Calculated properties

Compound, Space group, Case, Theory, Remark, Result
AgCuGa2Te2Se2, C2, -, r2SCAN, -, Θ_D (elastic) 223.1 K
CsNpWO6, Imma, -, r2SCAN, -, ΔE_hull 39 meV/atom; E_coh 6.06 eV atom⁻¹; density 6.89 g/cm³; formation energy with SOC -2.730 eV atom⁻¹
MnIr₂Al, "Fm3̄m, No. 225", on the lattice of MnCo2Al, r2SCAN+rVV10, -, magnetic moment per atom 1.00 μ_B/atom
FeBSe3, P-3m1, -, r2SCAN+rVV10, -, cell volume per atom 17.9 Å³ per atom
La₂ZnPtO₆, "P2₁/c, No. 14", "O vacancy (V_O), site 4e at 0.35 0.21 0.05", r2SCAN with HSE06 band edges, further charges may be stable, number of unpaired electrons per defect of charge +2 0.00; number of unpaired electrons per defect of charge +1 1; number of unpaired electrons per defect of charge 0 0.00
Ba₄Hf₃S₁₀, "I4/mmm, No. 139", -, r2SCAN and r2SCAN+rVV10, -, high-frequency relative permittivity 6.98; lattice contribution to the permittivity ε_latt 36.2; refractive index n 2.64; birefringence Δn 0.088; reflectivity below the band gap 0.203; electronic dipole polarizability 69.4 Å³ per formula unit
YO(NO3), Aem2, -, r2SCAN+rVV10, -, EFG tensor eigenvalue V_zz for Y 5.25 ×10²¹ V/m²; EFG asymmetry (Y) 0.02; EFG tensor eigenvalue V_zz for N 1.23 ×10²¹ V/m²; EFG asymmetry (N) 0.60; absolute value of the nuclear quadrupole coupling constant of nitrogen 0.609 MHz; highest pure quadrupole resonance frequency of nitrogen 0.548 MHz
MoPd4Pt3, Pmmn, -, r2SCAN, -, Mo 4d PDOS per atom integrated over occupied states 5.0; Mo 4d-band center vs. E_F (occupied states) -3.36 eV; Pd 4d PDOS per atom integrated over occupied states 9.2; Pd 4d-band center vs. E_F (occupied states) -2.81 eV; Pt 5d PDOS per atom integrated over occupied states 8.9; Pt 5d-band center vs. E_F (occupied states) -3.69 eV